Computed values

A-La$_{2}$O$_{3}$, Y$_\text{La}$-Sr$_\text{La}$ complex by PBE0 (remark: the host may rearrange around Sr_La–Y_La(+1)) => (0/+1) level relative to the valence band maximum 0.85 eV
cubic Y$_{2}$O$_{3}$ (#206), v$_\text{O}$-F$_\text{O}$ complex by HSE06 hybrid DFT => (+2/+3) level relative to the valence band maximum 2.80 eV, (+2/+3) level's depth below the conduction band minimum 2.86 eV, (+1/+2) level relative to the valence band maximum 3.87 eV, (+1/+2) level's depth below the conduction band minimum 1.79 eV, (0/+1) level relative to the valence band maximum 5.01 eV, (0/+1) level's depth below the conduction band minimum 0.65 eV
bixbyite In$_{2}$O$_{3}$, O$_\text{i}$-Ga$_\text{In}$ complex by r2SCAN meta-GGA (remark: Ga_In–O_i(-2) is lower with its parts further apart; at or just beyond a band edge in HSE06) => (-2/0) level relative to the valence band maximum 2.00 eV
diamond cubic Si (#227), point defect Y$_\text{Si}$ by r2SCAN with HSE06 band edges => (-1/0) level relative to the valence band maximum 0.75 eV, (-1/0) level's depth below the conduction band minimum 0.39 eV